Within DFT (PBE), Sr2OBr2 (space group Cmmm) is found to have a unit cell volume (10 atoms) of 274.5 Å³.
Within r2SCAN meta-GGA, Sc2MgO (space group R3m) is found to have a unit cell volume (hexagonal axes, Z = 3) of 208.6 Å³.
Within r²SCAN+rVV10, Cs3Sc2Te4 (space group P-3m1) is found to have a unit cell volume of 367.6 Å³, a number of formula units Z of 1 and a volume per atom of 40.84 Å³.
Within DFT (PBEsol), Zr4PdAg (space group I422) is found to have a unit cell volume of 240.0 Å³ and a number of atoms in the cell of 12.
Within HSE06+D3(BJ), Hf3S4Te2 (space group C2/m) is found to have a unit cell volume of 440.4 Å³, a number of atoms in the cell of 18 and a volume per atom of 24.47 Å³.
Within r²SCAN+rVV10, wurtzite GaP is found to have a unit cell volume of 80.32 Å³ and a number of atoms in the cell of 4.
Within SCAN+rVV10, Cs3Au3P2 (space group R-3m) is found to have a unit cell volume (hexagonal axes, Z = 3) of 758.5 Å³ and a volume per atom of 31.60 Å³.
Within PBE+D3(BJ), 2H-TaS2 is found to have a unit cell volume (Z = 2) of 113.6 Å³.
SnPbGeBr6 (space group P312) was studied in DFT-LDA, where its unit cell volume equals 274.7 Å³ and its number of formula units Z equals 1.
Within DFT-LDA, MgPb3SnSe5 (space group R3m) is found to have a unit cell volume (hexagonal axes, Z = 3) of 764.7 Å³.
Within DFT (PBEsol), CdMoF6 (space group R-3) (remark: doubtful: two programs disagree under PBEsol) is found to have a unit cell volume (hexagonal axes) of 371.5 Å³ and a number of atoms in the cell of 24.
Within r2SCAN meta-GGA, Cu4ZnAl (space group P4/nmm) is found to have a unit cell volume of 146.2 Å³ and a number of formula units Z of 2.
Within PET-OMat-S (machine-learned potential), SrCaCu2Sb2 (space group P-3m1) is found to have a unit cell volume (6 atoms) of 149.4 Å³.
Ba2PtCu (space group R3m) was studied in rev-vdW-DF2, where its unit cell volume (hexagonal axes) equals 426.5 Å³, its number of formula units Z equals 3 and its volume per atom equals 35.54 Å³.
ZrSi2N4 (space group Pm) was studied in MACE-MPA-0 (machine-learned potential), where its unit cell volume (14 atoms) equals 173.7 Å³ and its volume per atom equals 12.41 Å³.
Within rev-vdW-DF2, Cs2Sn2Se3 (space group P213) is found to have a unit cell volume of 1025 Å³ and a number of formula units Z of 4.
Within r2SCAN meta-GGA, Pt4Zn (space group I4/m) is found to have a unit cell volume of 149.7 Å³ and a number of formula units Z of 2.
Ag2HgSnF8 (space group P2/m) was studied in r2SCAN meta-GGA, where its unit cell volume equals 194.3 Å³, its number of atoms in the cell equals 12 and its volume per atom equals 16.19 Å³.
CuSn4 (space group Ccce) was studied in CHGNet 0.3.0 (machine-learned potential), where its unit cell volume equals 495.2 Å³ and its number of formula units Z equals 4.
Within HSE06 hybrid DFT, Zr4RuRh3 (space group Amm2) is found to have a unit cell volume (Z = 2) of 283.4 Å³.
Within DFT (PBEsol), AgAlSeSO8 (space group Cm) is found to have a unit cell volume of 306.7 Å³ and a number of atoms in the cell of 24.
Within HSE06 hybrid DFT, Ca2AlSbO6 (space group C2/m) is found to have a unit cell volume (20 atoms) of 220.5 Å³ and a volume per atom of 11.03 Å³.
L21 Pd2ZrSn was studied in BLYP, where its unit cell volume (16 atoms) equals 307.8 Å³.
Within HSE06 hybrid DFT, Mg2ScZn6 (space group P6/mmm) is found to have a unit cell volume of 156.4 Å³, a number of atoms in the cell of 9 and a volume per atom of 17.38 Å³.
Within r2SCAN meta-GGA, Pd7Au (space group Fm-3m) is found to have a unit cell volume (32 atoms) of 489.0 Å³ and a volume per atom of 15.28 Å³.
MgTiRhIn (space group F-43m) was studied in r2SCAN meta-GGA, where its unit cell volume (16 atoms) equals 265.9 Å³.
BaAgAs (space group P63/mmc) was studied in DFT (PBE), where its unit cell volume equals 170.0 Å³, its number of formula units Z equals 2 and its volume per atom equals 28.34 Å³.
Within PET-MAD-S 1.6 (machine-learned potential), CaCu3 (space group R-3m) is found to have a unit cell volume (hexagonal axes, Z = 3) of 215.2 Å³.
Within N12, AgCu2S2O10 (space group C2/m) (remark: doubtful: a label or description may not fit the structure that was computed) is found to have a unit cell volume (30 atoms) of 379.4 Å³ and a volume per atom of 12.65 Å³.
In2O3 (space group P-4m2) was studied in DFT (PBEsol), where its unit cell volume (5 atoms) equals 70.31 Å³.
Within r2SCAN meta-GGA, Mn5FeCo6 (space group Cmmm) is found to have a unit cell volume of 275.3 Å³, a number of atoms in the cell of 24 and a volume per atom of 11.47 Å³.
Within PET-OMAD-S (machine-learned potential), La2RuAlO6 (space group P4/mmm) is found to have a unit cell volume of 115.6 Å³ and a number of atoms in the cell of 10.